First-principles data

Within r2SCAN, LaSc5Mg4 [#123] is found to have a plasma frequency ω_p of 2.94 eV, a root mean square (RMS) electron velocity on the Fermi surface of 3.21 ×10⁵ m/s, a λ × ρ_0 of 20.0 ×10⁻¹⁶ Ω m², a minimum plasma frequency of 1.59 eV, a highest plasma frequency ω_p in any direction of 3.42 eV and a product of resistivity and electron mean free path along the most favourable axis of 15.0 ×10⁻¹⁶ Ω m².
Hf2CuB2 [#65] was studied in r2SCAN, where its plasma frequency ω_p equals 4.48 eV, its root mean square (RMS) electron velocity on the Fermi surface equals 5.28 ×10⁵ m/s, its λ × ρ_0 equals 13.6 ×10⁻¹⁶ Ω m², its minimum plasma frequency equals 4.11 eV, its highest plasma frequency ω_p in any direction equals 5.10 eV and its product of resistivity and electron mean free path along the most favourable axis equals 10.6 ×10⁻¹⁶ Ω m².
Mg2Pd9Sn [#107] was studied in r2SCAN, where its plasma frequency ω_p equals 3.31 eV, its root mean square (RMS) electron velocity on the Fermi surface equals 2.79 ×10⁵ m/s, its λ × ρ_0 equals 16.3 ×10⁻¹⁶ Ω m², its minimum plasma frequency equals 2.95 eV, its highest plasma frequency ω_p in any direction equals 3.47 eV and its product of resistivity and electron mean free path along the most favourable axis equals 15.3 ×10⁻¹⁶ Ω m².
Sr3RhSn3 [#12] was studied in r2SCAN, where its plasma frequency ω_p equals 2.48 eV, its root mean square (RMS) electron velocity on the Fermi surface equals 3.61 ×10⁵ m/s, its λ × ρ_0 equals 33.3 ×10⁻¹⁶ Ω m², its minimum plasma frequency equals 1.29 eV, its highest plasma frequency ω_p in any direction equals 3.67 eV and its product of resistivity and electron mean free path along the most favourable axis equals 15.3 ×10⁻¹⁶ Ω m².
Within r2SCAN+rVV10, Y6Bi5Se [#12] is found to have a plasma frequency ω_p of 2.90 eV, a root mean square (RMS) electron velocity on the Fermi surface of 6.86 ×10⁵ m/s, a λ × ρ_0 of 40.6 ×10⁻¹⁶ Ω m², a minimum plasma frequency of 2.83 eV, a highest plasma frequency ω_p in any direction of 3.00 eV and a product of resistivity and electron mean free path along the most favourable axis of 38.0 ×10⁻¹⁶ Ω m².
SrCu6Al6 [#71] was studied in r2SCAN, where its plasma frequency ω_p equals 5.03 eV, its root mean square (RMS) electron velocity on the Fermi surface equals 7.16 ×10⁵ m/s, its λ × ρ_0 equals 14.6 ×10⁻¹⁶ Ω m², its minimum plasma frequency equals 4.55 eV, its highest plasma frequency ω_p in any direction equals 5.80 eV and its product of resistivity and electron mean free path along the most favourable axis equals 11.3 ×10⁻¹⁶ Ω m².
Mg3Ge2 [#96] was studied in r2SCAN, where its plasma frequency ω_p equals 3.04 eV, its root mean square (RMS) electron velocity on the Fermi surface equals 5.23 ×10⁵ m/s, its λ × ρ_0 equals 30.8 ×10⁻¹⁶ Ω m², its minimum plasma frequency equals 2.97 eV, its highest plasma frequency ω_p in any direction equals 3.07 eV and its product of resistivity and electron mean free path along the most favourable axis equals 29.4 ×10⁻¹⁶ Ω m².
LaRh3Si2 [#191] was studied in r2SCAN, where its plasma frequency ω_p equals 4.75 eV, its root mean square (RMS) electron velocity on the Fermi surface equals 7.92 ×10⁵ m/s, its λ × ρ_0 equals 18.1 ×10⁻¹⁶ Ω m², its minimum plasma frequency equals 2.80 eV, its highest plasma frequency ω_p in any direction equals 7.20 eV and its product of resistivity and electron mean free path along the most favourable axis equals 8.49 ×10⁻¹⁶ Ω m².
Y2NiPt3Ga4 [#115] was studied in r2SCAN, where its plasma frequency ω_p equals 3.98 eV, its root mean square (RMS) electron velocity on the Fermi surface equals 4.39 ×10⁵ m/s, its λ × ρ_0 equals 14.9 ×10⁻¹⁶ Ω m², its minimum plasma frequency equals 2.58 eV, its highest plasma frequency ω_p in any direction equals 4.52 eV and its product of resistivity and electron mean free path along the most favourable axis equals 11.5 ×10⁻¹⁶ Ω m².
Within r2SCAN+rVV10, AgBi [#194] is found to have a plasma frequency ω_p of 7.58 eV, a root mean square (RMS) electron velocity on the Fermi surface of 11.4 ×10⁵ m/s, a λ × ρ_0 of 10.2 ×10⁻¹⁶ Ω m², a minimum plasma frequency of 7.50 eV, a highest plasma frequency ω_p in any direction of 7.76 eV and a product of resistivity and electron mean free path along the most favourable axis of 9.82 ×10⁻¹⁶ Ω m².
ScNiRu [#74] was studied in r2SCAN, where its plasma frequency ω_p equals 3.92 eV, its root mean square (RMS) electron velocity on the Fermi surface equals 3.19 ×10⁵ m/s, its λ × ρ_0 equals 11.4 ×10⁻¹⁶ Ω m², its minimum plasma frequency equals 2.94 eV, its highest plasma frequency ω_p in any direction equals 5.02 eV and its product of resistivity and electron mean free path along the most favourable axis equals 7.59 ×10⁻¹⁶ Ω m².
Within r2SCAN, Sc3Zn3Al2 [#63] is found to have a plasma frequency ω_p of 3.06 eV, a root mean square (RMS) electron velocity on the Fermi surface of 3.21 ×10⁵ m/s, a λ × ρ_0 of 18.4 ×10⁻¹⁶ Ω m², a minimum plasma frequency of 2.83 eV, a highest plasma frequency ω_p in any direction of 3.34 eV and a product of resistivity and electron mean free path along the most favourable axis of 15.2 ×10⁻¹⁶ Ω m².
TaPtSe5 [Cmcm] was studied in r2SCAN+rVV10, where its plasma frequency ω_p equals 2.84 eV, its root mean square (RMS) electron velocity on the Fermi surface equals 6.03 ×10⁵ m/s, its λ × ρ_0 equals 39.1 ×10⁻¹⁶ Ω m², its minimum plasma frequency equals 0.54 eV, its highest plasma frequency ω_p in any direction equals 3.96 eV and its product of resistivity and electron mean free path along the most favourable axis equals 21.4 ×10⁻¹⁶ Ω m².
Mg14GaSi [#38] was studied in r2SCAN, where its plasma frequency ω_p equals 5.00 eV, its root mean square (RMS) electron velocity on the Fermi surface equals 7.58 ×10⁵ m/s, its λ × ρ_0 equals 15.9 ×10⁻¹⁶ Ω m², its minimum plasma frequency equals 4.64 eV, its highest plasma frequency ω_p in any direction equals 5.19 eV and its product of resistivity and electron mean free path along the most favourable axis equals 15.0 ×10⁻¹⁶ Ω m².
ZrNiRu2B [#123] was studied in r2SCAN, where its plasma frequency ω_p equals 3.14 eV, its root mean square (RMS) electron velocity on the Fermi surface equals 4.52 ×10⁵ m/s, its λ × ρ_0 equals 24.6 ×10⁻¹⁶ Ω m², its minimum plasma frequency equals 2.18 eV, its highest plasma frequency ω_p in any direction equals 3.53 eV and its product of resistivity and electron mean free path along the most favourable axis equals 19.6 ×10⁻¹⁶ Ω m².
Within r2SCAN, Y4GaGeN [Cmcm] is found to have a plasma frequency ω_p of 1.34 eV, a root mean square (RMS) electron velocity on the Fermi surface of 3.80 ×10⁵ m/s, a λ × ρ_0 of 115 ×10⁻¹⁶ Ω m², a minimum plasma frequency of 1.13 eV, a highest plasma frequency ω_p in any direction of 1.67 eV and a product of resistivity and electron mean free path along the most favourable axis of 83.9 ×10⁻¹⁶ Ω m².